DFT results

LaRh<sub>2</sub>In<sub>2</sub> in P4/nmm, tetragonal
functional: r2SCAN
permittivity at 633 nm (ε1): -2.7
permittivity at 633 nm (ε2): 21

CoPtNi<sub>2</sub>Si<sub>5</sub> in Imm2, orthorhombic, under biaxial strain of +4.5% in the (001) plane
functional: r2SCAN
lattice constant a: 3.948 Å
lattice constant b: 3.959 Å
lattice constant c: 15.79 Å
density: 6.886 g/cm³
mean distance to the nearest neighbour: 2.327 Å
shortest distance from Pt to its first shell of neighbours: 2.485 Å

SnMoO<sub>2</sub> in C2/m, monoclinic
functional: r2SCAN+rVV10
magnetic moment: 0.00 μB per atom

AlAs<sub>0.5625</sub>Sb<sub>0.4375</sub>–In<sub>0.375</sub>Al<sub>0.625</sub>As heterointerface (substrate: InP(001))
functional: HSE06+SOC
electron barrier from the first layer into the second: -0.163 eV
hole barrier from the first layer into the second: 0.222 eV
computed first layer's gap: 1.553 eV
computed second layer's gap: 1.611 eV

Sc<sub>6</sub>ZrS<sub>8</sub> in Fm-3m, cubic
functional: r2SCAN
nearest neighbours (Sc–S): 2.59 Å
nearest neighbours (Zr–S): 2.63 Å

BeCr<sub>2</sub>Se<sub>4</sub> in Fd-3m, cubic
functional: r2SCAN
computed band gap: 1.02 eV

BaSr<sub>3</sub>H<sub>4</sub>As<sub>4</sub> in Imm2, orthorhombic
functional: HSE06
lowest optical phonon at the zone centre (negative if imaginary): -340.0 cm⁻¹

Ba<sub>8</sub>Sr<sub>2</sub>Ga in C2/m, monoclinic
functional: r2SCAN
magnetic moment: 0.00 μB per atom